HgGa2Se3 in P21/m was studied in HSE06 with spin-orbit coupling where it matters, over all directions, where its mean electron effective mass equals 0.40 m_e.

SbPO2Cl6 in P2_1/c was studied in r²SCAN+rVV10, where its mean electron effective mass equals 2.20 m_e.

C20H10N2 in P-1 (P = 4.5 GPa) was studied in DFT-LDA, where its mean electron effective mass equals 1.96 m_e.

Ba(ClO3)2 (barium chlorate) in Fdd2 was studied in DFT (r2SCAN), where its mean electron effective mass equals 3.20 m_e.

Within rVV10, TiAs2O6F2 in P-3 (remark: doubtful) is found to have a mean electron effective mass of 1.92 m_e.

chromium thorium sulfide (CrThS3) in Pnma was studied in DFT (r2SCAN), where its mean electron effective mass equals 2.10 m_e.

Within PBEsol+D3, ZnAsP in I2_12_12_1 is found to have a mean electron effective mass of 0.21 m_e.

Within DFT (r2SCAN), sodium silver platinum oxide (Na2AgPtO4) in P2/m is found to have a mean electron effective mass of 4.40 m_e.

Within DFT (r2SCAN), yttrium bismuth iridium oxide (YBiIrO6) in P-31c is found to have a mean electron effective mass of 2.30 m_e.

Mo3WTe8 in Imm2 (+0.75% biaxial strain in the (010) plane) was studied in r²SCAN+rVV10 (remark: doubtful), where its mean electron effective mass equals 0.78 m_e.

GaAl3Sb3As in R3m was studied in DFT (PBEsol) (remark: doubtful: the gap is so narrow that the bands may be inverted), where its mean electron effective mass equals 0.05 m_e.

Within rVV10, magnesium tin oxide (MgSn3O4) in I4mm is found to have a mean electron effective mass of 0.37 m_e.